Calculated properties

At the PBEsol level, Zr₂Fe₂Sn (#65) (remark: without LO-TO splitting) shows a highest Γ-point phonon frequency of 294 1/cm.
At the r2SCAN level, Ta₁₀ZrV (#12) (remark: without LO-TO splitting) shows a highest Γ-point phonon frequency of 193 1/cm.
According to r2SCAN, AgSc(CO3)2 (C2/c) (remark: without LO-TO splitting) has a highest Γ-point phonon frequency of 1568 1/cm.
According to EAM (force field), Ti₃Mo₂ (#166) (remark: without LO-TO splitting) has a highest Γ-point phonon frequency of 299 1/cm.
According to r²SCAN+U, CuMnP₂O₇ (#5) (remark: without LO-TO splitting) has a highest Γ-point phonon frequency of 1123 1/cm.
At the PET-OMAD-S (machine-learned potential) level, Sc3BPb (Pm-3m) (remark: without LO-TO splitting) shows a highest Γ-point phonon frequency of 473 1/cm.
According to r2SCAN, wurtzite-derived Zn₂PN₃ (+2% biaxial strain in the (010) plane) (remark: without LO-TO splitting) has a highest Γ-point phonon frequency of 964 1/cm.
According to r2SCAN, TlSb(AsO₄)₂ (#147) (remark: without LO-TO splitting) has a highest Γ-point phonon frequency of 966 1/cm.
According to PET-OMat-S (machine-learned potential), Sc3RuAg2 (P4/mmm) (remark: without LO-TO splitting) has a highest Γ-point phonon frequency of 285 1/cm.
According to SevenNet-0 (machine-learned potential), C15 NbCo₂ (#227) (+2% uniaxial strain along [111]) (remark: without LO-TO splitting) has a highest Γ-point phonon frequency of 295 1/cm.
At the r2SCAN level, GaTi₄S₈ (#216) (remark: has imaginary modes; without LO-TO splitting) shows a highest Γ-point phonon frequency of 390 1/cm.
At the MACE-MPA-0 (machine-learned potential) level, Cd₂P₂O₇ (#12) (remark: without LO-TO splitting) shows a highest Γ-point phonon frequency of 1029 1/cm.